First-principles data

[PBEsol+DMFT] Pt7Ni (space group Fm-3m): γ = 32.320 mJ/(mol K²)
[PBEsol+DMFT] orthorhombic MoTeSe (space group #31): γ = 2.466 mJ/(mol K²)
[PBEsol+DMFT] tetragonal TiB₂ (space group #141): γ = 0.312 mJ/(mol K²) [measured: TiB2 (phase not stated): Sommerfeld coefficient 1.401 mJ/(mol K²) (traces of a second phase)]
[PBEsol+DMFT] NbAu2 (space group P6/mmm), (11-20) surface, 4.6 Å film: γ = 11.607 mJ/(mol K²)
[PBEsol+DMFT] trigonal PtHfMoS₆ (space group #156): γ = 6.057 mJ/(mol K²)
[PBEsol+DMFT] LaCo2 (space group P6/mmm): γ = 35.31 mJ/(mol K²)
[PBEsol+DMFT] tetragonal Ni₂N (space group #136): γ = 12.126 mJ/(mol K²)
[PBEsol+DMFT] LuRu3B (space group Pm-3m), on the lattice of HfRu3B: γ = 19.530 mJ/(mol K²)
[PBEsol+DMFT] tetragonal RhCo (space group #141): γ = 15.448 mJ/(mol K²)
[PBEsol+DMFT] tetragonal Sc₃Ru₂Al (space group #123): γ = 8.124 mJ/(mol K²)
[PBEsol+DMFT] rhombohedral Ir₂Co₅ (space group #166), biaxially strained by +1.5% in the (0001) plane: γ = 87.43 mJ/(mol K²)
[PBEsol+DMFT] cubic YPdNiIn (space group #216): γ = 6.948 mJ/(mol K²)
[PBEsol+DMFT] hexagonal Zr₂TiN (space group #194): γ = 9.348 mJ/(mol K²)
[PBEsol+DMFT] Sr2CuO3 (space group Immm): γ = 2.772 mJ/(mol K²)
[PBEsol+DMFT] PtNi (space group Pmmn), +2% uniaxial strain along [001], other dimensions held: γ = 18.188 mJ/(mol K²) [measured: unstrained Pt0.5Ni0.5 (alloy, disordered fcc, Fm-3m): Sommerfeld coefficient 12.81 mJ/(mol K²) (polycrystal, disordered, low-temperature specific heat)]
[PBEsol+DMFT] orthorhombic CoB (space group #62), biaxially strained by -1.5% in the (010) plane: γ = 0.460 mJ/(mol K²) [measured: unstrained CoB (Pnma): Sommerfeld coefficient 0.66 mJ/(mol K²)]
[PBEsol+DMFT] orthorhombic FeCdSi₅ (space group #40): γ = 7.798 mJ/(mol K²)
[PBEsol+DMFT] VPt8, (110) film, about 12 Å thick, with Au for the outermost Pt: γ = 20.502 mJ/(mol K²)
[PBEsol+DMFT] monoclinic Ta₃Mo₂WB₆ (space group #5): γ = 10.66 mJ/(mol K²)
[PBEsol+DMFT] WC-type VN: γ = 0.514 mJ/(mol K²) [measured: VN (B1, Fm-3m): Sommerfeld coefficient 8.6 mJ/(mol K²) (low-temperature specific heat)]
[PBEsol+DMFT] orthorhombic ZrTiSi₂ (space group #26): γ = 2.984 mJ/(mol K²)
[PBEsol+DMFT] Ir4Rh (space group I4/m): γ = 12.565 mJ/(mol K²)
[PBEsol+DMFT] W8Co (space group I4/mmm): γ = 46.827 mJ/(mol K²)
[PBEsol+DMFT] monoclinic TiCo₈ (space group #12): γ = 115.56 mJ/(mol K²)